Task: estimate the r2SCAN result for Hf5TiN5 (C2/m).
Answer: electrons per atom (filled shells, Hf 5d) 2.5, band centre from the Fermi level (filled shells, Hf 5d) -3.74 eV, electrons per atom (filled shells, Ti 3d) 2.5, band centre from the Fermi level (filled shells, Ti 3d) -3.44 eV, electrons per atom (filled shells, N 2p) 4.1 and band centre from the Fermi level (filled shells, N 2p) -5.58 eV

Task: estimate the r²SCAN+U+rVV10 result for FeHfBr6 (C2/c).
Answer: electrons per atom (filled shells, Fe 3d) 6.2, band centre from the valence band top (filled shells, Fe 3d) -3.56 eV, electrons per atom (filled shells, Hf 5d) 2.5, electrons per atom (filled shells, Br 4p) 5.4 and band centre from the valence band top (filled shells, Br 4p) -2.05 eV

Task: estimate the r²SCAN+rVV10 result for ordered Cs1.5K0.5Te (P-4m2).
Answer: electrons per atom (filled shells, Cs 5p) 6.0, band centre from the valence band top (filled shells, Cs 5p) -8.52 eV, electrons per atom (filled shells, K 3p) 6.0, band centre from the valence band top (filled shells, K 3p) -14.15 eV, electrons per atom (filled shells, Te 5s) 1.8 and band centre from the valence band top (filled shells, Te 5s) -8.93 eV

Task: estimate the r²SCAN+rVV10 result for C4H6O3 (P21/c).
Answer: electrons per atom (filled shells, C 2p) 2.6, band centre from the valence band top (filled shells, C 2p) -4.34 eV, electrons per atom (filled shells, H 1s) 0.6, band centre from the valence band top (filled shells, H 1s) -5.80 eV, electrons per atom (filled shells, O 2p) 4.7 and band centre from the valence band top (filled shells, O 2p) -3.71 eV

Task: estimate the r2SCAN result for Ni2IrSn4 (C2/m).
Answer: electrons per atom (filled shells, Ni 3d) 8.9, band centre from the Fermi level (filled shells, Ni 3d) -1.91 eV, electrons per atom (filled shells, Ir 5d) 8.2, band centre from the Fermi level (filled shells, Ir 5d) -2.71 eV, electrons per atom (filled shells, Sn 5s) 1.5 and band centre from the Fermi level (filled shells, Sn 5s) -7.54 eV

Task: estimate the r2SCAN result for Al2 B28 La1 (P1).
Answer: electrons per atom (filled shells, B 2p) 2.4 and band centre from the valence band top (filled shells, B 2p) -5.83 eV

Task: estimate the r2SCAN result for Hf3 Pt4 Sb4 (I-42m).
Answer: electrons per atom (filled shells, Hf 5d) 3.0, band centre from the valence band top (filled shells, Hf 5d) -2.80 eV, electrons per atom (filled shells, Pt 5d) 8.9, band centre from the valence band top (filled shells, Pt 5d) -3.97 eV, electrons per atom (filled shells, Sb 5s) 1.6 and band centre from the valence band top (filled shells, Sb 5s) -9.78 eV

Q: What does r2SCAN give for ZrRuGa5 (P4/mmm)?
A: The electrons per atom (filled shells, Ga 4p) is 2.0 and the band centre from the Fermi level (filled shells, Ga 4p) is -4.02 eV.

Task: estimate the r²SCAN+rVV10 result for CsNaLiBr3 (Cmcm).
Answer: electrons per atom (filled shells, Cs 5p) 6.0, band centre from the valence band top (filled shells, Cs 5p) -6.37 eV, electrons per atom (filled shells, Br 4p) 5.8 and band centre from the valence band top (filled shells, Br 4p) -0.82 eV

Task: estimate the r²SCAN+U result for Rb4CuHg3F12 (I4/mmm).
Answer: electrons per atom (filled shells, Rb 4p) 6.0, band centre from the valence band top (filled shells, Rb 4p) -9.23 eV, electrons per atom (filled shells, Cu 3d) 9.1, band centre from the valence band top (filled shells, Cu 3d) -3.18 eV, electrons per atom (filled shells, Hg 5d) 9.9 and band centre from the valence band top (filled shells, Hg 5d) -4.84 eV

Task: estimate the r²SCAN+rVV10 result for PuGeI6 (C2/m).
Answer: electrons per atom (filled shells, Pu 6d) 2.4, electrons per atom (filled shells, Pu 5f) 5.1, band centre from the valence band top (filled shells, Pu 5f) -1.54 eV, electrons per atom (filled shells, Ge 4s) 1.9, band centre from the valence band top (filled shells, Ge 4s) -6.52 eV and electrons per atom (filled shells, Ge 4p) 1.9

Task: estimate the r2SCAN result for Ba1 O6 Pt1 Sr2 (P21/c).
Answer: electrons per atom (filled shells, Ba 5p) 5.8, band centre from the Fermi level (filled shells, Ba 5p) -11.17 eV, electrons per atom (filled shells, Pt 5d) 7.0, band centre from the Fermi level (filled shells, Pt 5d) -5.14 eV, electrons per atom (filled shells, O 2p) 5.1 and band centre from the Fermi level (filled shells, O 2p) -2.33 eV

Q: What does r2SCAN give for Ga5 Sr2 Zn3 (Ibam)?
A: The electrons per atom (filled shells, Zn 3d) is 9.9, the band centre from the Fermi level (filled shells, Zn 3d) is -7.52 eV, the electrons per atom (filled shells, Ga 4s) is 1.3, the band centre from the Fermi level (filled shells, Ga 4s) is -6.27 eV, the electrons per atom (filled shells, Ga 4p) is 2.8 and the band centre from the Fermi level (filled shells, Ga 4p) is -2.78 eV.

Q: What does r2SCAN give for Ba1 Li4 (P63/mmc)?
A: The electrons per atom (filled shells, Ba 5p) is 6.0 and the band centre from the Fermi level (filled shells, Ba 5p) is -14.67 eV.

Q: What does r²SCAN+U+rVV10 give for Sr2CuO2IBr (I4mm)?
A: The electrons per atom (filled shells, Cu 3d) is 9.3, the band centre from the valence band top (filled shells, Cu 3d) is -3.60 eV, the electrons per atom (filled shells, O 2p) is 5.3, the band centre from the valence band top (filled shells, O 2p) is -2.08 eV, the electrons per atom (filled shells, I 5p) is 5.7 and the band centre from the valence band top (filled shells, I 5p) is -1.30 eV.

Task: estimate the r²SCAN+U result for Cs2 F6 Na1 Pu1 (Fm-3m).
Answer: electrons per atom (filled shells, Cs 5p) 5.9, band centre from the valence band top (filled shells, Cs 5p) -8.74 eV, electrons per atom (filled shells, Pu 6d) 1.0, band centre from the valence band top (filled shells, Pu 6d) -5.86 eV, electrons per atom (filled shells, Pu 5f) 5.2 and band centre from the valence band top (filled shells, Pu 5f) -0.37 eV

Task: estimate the r²SCAN+U result for Rb2Cu2Mo3O12 (C2/c).
Answer: electrons per atom (filled shells, Rb 4p) 6.0, band centre from the valence band top (filled shells, Rb 4p) -8.29 eV, electrons per atom (filled shells, Cu 3d) 9.1, band centre from the valence band top (filled shells, Cu 3d) -3.09 eV, electrons per atom (filled shells, Mo 4d) 3.4 and band centre from the valence band top (filled shells, Mo 4d) -3.67 eV

Q: What does r2SCAN give for Ca1 La2 Mg6 (P6/mmm)?
A: The electrons per atom (filled shells, La 5d) is 3.0, the band centre from the Fermi level (filled shells, La 5d) is -1.28 eV, the electrons per atom (filled shells, La 4f) is 0.1 and the band centre from the Fermi level (filled shells, La 4f) is -0.68 eV.

Task: estimate the r2SCAN result for Br1 Ca1 O2 Sb1 (P21/m).
Answer: electrons per atom (filled shells, Sb 5s) 1.6, band centre from the valence band top (filled shells, Sb 5s) -6.32 eV, electrons per atom (filled shells, Sb 5p) 1.6, band centre from the valence band top (filled shells, Sb 5p) -3.65 eV, electrons per atom (filled shells, O 2p) 5.1 and band centre from the valence band top (filled shells, O 2p) -3.20 eV

Task: estimate the r2SCAN result for La11 Ni4 Zn9 (Cmmm).
Answer: electrons per atom (filled shells, Zn 3d) 9.9 and band centre from the Fermi level (filled shells, Zn 3d) -7.13 eV

Task: estimate the r²SCAN+U result for Br9 Cd2 Cs3 Pu1 (P-3m1).
Answer: electrons per atom (filled shells, Cs 5p) 6.0, band centre from the Fermi level (filled shells, Cs 5p) -9.90 eV, electrons per atom (filled shells, Cd 4d) 10, band centre from the Fermi level (filled shells, Cd 4d) -10.03 eV, electrons per atom (filled shells, Pu 6d) 1.7 and electrons per atom (filled shells, Pu 5f) 5.7

Task: estimate the r2SCAN result for Ce1 Fe1 H5 (Immm).
Answer: electrons per atom (filled shells, H 1s) 1.1 and band centre from the Fermi level (filled shells, H 1s) -4.65 eV

Q: What does r²SCAN+rVV10 give for Sc2 Te4 Y1 (C2/m)?
A: The electrons per atom (filled shells, Y 4d) is 2.0, the electrons per atom (filled shells, Sc 3d) is 1.7, the band centre from the Fermi level (filled shells, Sc 3d) is -3.00 eV, the electrons per atom (filled shells, Te 5s) is 1.7, the band centre from the Fermi level (filled shells, Te 5s) is -11.89 eV and the electrons per atom (filled shells, Te 5p) is 4.6.

Task: estimate the r2SCAN result for Hf6 Sb2 Ti1 (P-62m).
Answer: electrons per atom (filled shells, Sb 5p) 3.7 and band centre from the Fermi level (filled shells, Sb 5p) -4.07 eV